| formula | space group | functional | result |
|---|---|---|---|
| klockmannite CuSe | P63/mmc | r²SCAN | unit-cell volume (Z = 6) 238.6 Å³ |
| MgHfCd2 | P4/mmm | PBEsol | cell volume 81.14 Å³; number of atoms in the cell 4 |
| Ru4ZnP2 | I4/mmm | r²SCAN | unit-cell volume 178.9 Å³; number of formula units Z 2 |
| RuNiMgGa | F-43m | rVV10 | unit-cell volume (Z = 4) 222.2 Å³ |
| SrIn2P2 | P63/mmc | PBE | cell volume 269.2 Å³; number of atoms in the cell 10 |
| ZrAsPS6 | Pm | r²SCAN | unit cell volume 471.1 Å³; number of formula units Z 2 |
| KTb2CuS4 | Cmcm | r2SCAN+rVV10 | unit cell volume 721.0 Å³; number of atoms in the cell 32; volume per atom 22.53 Å³ |
| A-site-ordered perovskite YbCu3Mn4O12 | - | r2SCAN+U | volume of the conventional unit cell (40 atoms) 381.2 Å³; volume per atom 9.530 Å³ |